Computed values

crystal & space group & functional & remark & result \\
\hline
Ti$_{2}$Si$_{2}$AsTe & P4/nmm, #129 & DFT (r2SCAN) & - & net magnetic moment 0.00 μB per formula unit \\
FePtNi$_{6}$ & Fm-3m, #225 & DFT-LDA & another spin order may be lower & magnetic moment 6.83 μB/formula unit \\
Mo$_{2}$CrPdN & P4/mmm, #123 & SCAN & doubtful; another spin order may be lower & net magnetic moment 0.99 μB per formula unit \\
Cu2SiTe3 & Imm2 & r2SCAN+rVV10 & - & total spin moment 0.00 μB/formula unit \\
Sc4Ga4Ti7GeNb4Sb4O48 & Cm & DFT (r2SCAN) & - & magnetic moment per formula unit 0.00 μB \\
CsLuCdTe$_{3}$ & Cmcm, #63 & r2SCAN+rVV10 & - & magnetic moment 0.00 μB/formula unit \\
ThAuSi & P-6m2, #187 & DFT (r2SCAN) & - & magnetic moment 0.00 μB/formula unit \\
Y4Ni3Ge & Pm & DFT (r2SCAN) & - & total magnetic moment per formula unit 0.00 μB \\
V$_{3}$W$_{5}$Cu$_{2}$ & P4/nmm, #129 & DFT (r2SCAN) & the magnetic order is undecided & net moment per formula unit 0.00 μB \\
Fe$_{5}$Ir & Cmmm, #65 & hybrid DFT (HSE06) & - & total magnetic moment per formula unit 15.69 μB \\
Zr$_{2}$Nb$_{2}$MoAl & Cmcm, #63 & DFT (r2SCAN) & - & net magnetic moment 0.00 μB/formula unit \\
Li$_{4}$Fe$_{2}$SiGe & P-3m1, #164 & DFT (PBE) & - & total spin moment per formula unit 0.00 μB \\
Ga36Se35S & P3m1 & HSE06+D3 & - & magnetic moment per formula unit 0.00 μB \\
Lu12Ta3TcO28 & C2 & DFT (r2SCAN) & the magnetic order is undecided & total spin moment 2.00 μB/formula unit \\
VO$_{2}$At & Cmcm, #63 & HSE06+D3(BJ) & another spin order may be lower & magnetic moment 0.6 μB per formula unit \\
SrPt & P6$_{3}$/mmc, #194 & DFT (r2SCAN) & - & total magnetic moment 0.00 μB/formula unit \\